compound & symmetry & case & observed & method & theoretical band-gap energy [eV] \\
\hline
Ta₂NiAl₃ & R3̄m & - & - & HSE06 & 0.00 \\
La₂Au₅Zn₅ & Pmmm & - & - & r²SCAN & 0.00 \\
BaPdO₃ & C2/m & (010) surface, film 8.4 angstroms in thickness & - & HISS & 3.44 \\
C₄H₄O₂ & P2₁ & - & - & mTASK & 4.93 \\
ordered Hf₀.₅Zr₀.₅O₂ & P4̄m2 & - & - & r²SCAN & 4.83 \\
chalcostibite CuSbS2 & Pnma & +0.5% uniaxial strain along [001] & CuSbS2 (Pnma): band gap = 1.5 eV (direct, p-type) & r²SCAN & 0.98 \\
Lu7Mn9Te32 & P4mm & - & - & r2SCAN+rVV10 & 0.00 \\
NaCrPuO₆ & P2₁/c & - & - & r²SCAN & 1.12 \\
C4H7NO4 & P21 & - & - & HSE06 & 6.23 \\
SrAg₂O₂ & I4₁/amd & - & - & DSH & 3.36 \\
C12H24N2O2 & P21/c & - & - & HSE06 & 6.29 \\
orthorhombic ZnSiN₂ & Pna2₁ & geometry optimized with r2SCAN & - & an optimally tuned hybrid with spin-orbit coupling & 5.44 \\
K₂S₂O₅ & P2₁/m & - & - & LDA & 3.38 \\
zinc-blende Si₀.₅Sn₀.₅ & - & - & - & AM05 & 0.49 \\
LaPd₂GeSb & P4/nmm & (110) surface, film 8.9 angstroms in thickness & - & HSE12 & 0.00 \\
Cs2Li3GaO4 & Ibam & - & - & HSE06 & 5.51 \\